Within WC, Ta$_{2}$Nb$_{2}$CN in P3m1 is found to have a unit-cell volume (Z = 1) of 81.48 Å³.
Within PBE, Sc$_{3}$InN$_{4}$ in C2/m is found to have a cell volume V of 190.6 Å³, a number of formula units Z of 2 and a volume per atom of 11.91 Å³.
B2 MoW in Pm-3m was studied in HSE12s, where its unit cell volume equals 31.09 Å³, its number of formula units Z equals 1 and its volume per atom equals 15.54 Å³.
NaCl-type praseodymium arsenide was studied in r2SCAN+D4, where its cell volume V equals 224.3 Å³ and its number of atoms in the cell equals 8.
CsVAs2O7 in C2 was studied in PBEsol, where its conventional cell volume (22 atoms) equals 412.2 Å³.
ZrCrMo$_{5}$P$_{4}$ in Amm2 was studied in SevenNet-l3i5 (machine-learned potential), where its unit cell volume (Z = 2) equals 325.7 Å³.
Within EAM (force field), MoPtAu in Cmmm is found to have a volume of the conventional unit cell (Z = 4) of 194.5 Å³.
Ag$_{3}$SiTe$_{4}$ in I$\bar{4}$2m was studied in MACE-MPA-0 (machine-learned potential), where its volume of the unit cell (16 atoms) equals 508.4 Å³.
LaCu$_{4}$Zn$_{2}$ in I4/mmm was studied in r2SCAN, where its unit cell volume equals 214.5 Å³ and its number of atoms in the cell equals 14.
BeB$_{12}$N$_{2}$ in C2/c was studied in r2SCAN+rVV10, where its cell volume (Z = 4) equals 424.2 Å³.
Within r2SCAN+rVV10, potassium astatide in Fm$\bar{3}$m is found to have a volume of the unit cell of 370.2 Å³, a number of formula units Z of 4 and a volume per atom of 46.27 Å³.
Zn2MoSiN4 in P1 was studied in r2SCAN, where its unit-cell volume (16 atoms) equals 180.0 Å³.
CdZn$_{4}$S$_{4}$Te in C2 was studied in SevenNet-l3i5 (machine-learned potential), where its conventional cell volume equals 460.5 Å³ and its number of formula units Z equals 2.
Within PBE, Pb$_{2}$SeTe in P3m1 is found to have a unit cell volume of 164.3 Å³ and a number of formula units Z of 1.
Within rev-vdW-DF2, Tl2HgSiSe4 in I-42m is found to have a cell volume V (Z = 2) of 523.0 Å³ and a volume per atom of 32.69 Å³.
Within r2SCAN, Ca$_{7}$Pt$_{24}$SnO$_{48}$ in Cmmm is found to have a cell volume V (160 atoms) of 1907 Å³ and a volume per atom of 11.92 Å³.
C$_{14}$H$_{14}$NiO$_{16}$ in P$\bar{1}$ was studied in vdW-DF, where its cell volume (Z = 1) equals 437.7 Å³ and its volume per atom equals 9.727 Å³.
Cu2TiO3 in C2/m was studied in r2SCAN+U, where its cell volume V (Z = 4) equals 276.5 Å³.
Within LDA, Nb2Cr2CN in P4mm is found to have a unit cell volume (6 atoms) of 65.34 Å³.
Lu$_{2}$ScInN in P4/mmm was studied in PBEsol, where its unit cell volume (5 atoms) equals 94.80 Å³.
Within PET-OMat-S (machine-learned potential), MgCdTe$_{2}$ in P3m1 is found to have a unit cell volume of 141.7 Å³, a number of atoms in the cell of 4 and a volume per atom of 35.41 Å³.
HfPd2Ag2 in Cmcm was studied in PBEsol, where its cell volume equals 325.8 Å³, its number of atoms in the cell equals 20 and its volume per atom equals 16.29 Å³.
CsRbLi4As2 in Pmm2 was studied in PBEsol, where its unit-cell volume equals 204.6 Å³ and its number of formula units Z equals 1.
ReRu4Ir3 in P3m1 was studied in PBEsol, where its unit-cell volume equals 110.1 Å³ and its number of atoms in the cell equals 8.
LiCu$_{2}$ in P6/mmm was studied in PBE+D3(BJ), where its unit-cell volume (3 atoms) equals 36.36 Å³ and its volume per atom equals 12.12 Å³.
CaRu$_{2}$Ge$_{2}$ in I4/mmm was studied in PBEsol, where its unit cell volume equals 177.4 Å³ and its number of atoms in the cell equals 10.
Within PET-OMat-S (machine-learned potential), Ga$_{4}$Pb in I4/m is found to have a unit cell volume (10 atoms) of 219.7 Å³.
Ca2Sc5O9 in C2/m was studied in r2SCAN, where its volume of the unit cell equals 377.0 Å³, its number of formula units Z equals 2 and its volume per atom equals 11.78 Å³.
Rb$_{3}$Sc$_{3}$TiSe$_{8}$ in R$\bar{3}$m was studied in r2SCAN+rVV10, where its unit cell volume (hexagonal axes) equals 1255 Å³ and its number of atoms in the cell equals 45.
Within r2SCAN+SOC, Ti2TaVC4 in R-3m is found to have a unit cell volume (hexagonal axes, Z = 3) of 241.8 Å³.
WGaSi in P4/nmm was studied in r2SCAN, where its volume of the unit cell equals 91.74 Å³ and its number of atoms in the cell equals 6.
CdAg in Pm-3m was studied in optB88-vdW, where its unit cell volume equals 38.24 Å³ and its number of formula units Z equals 1.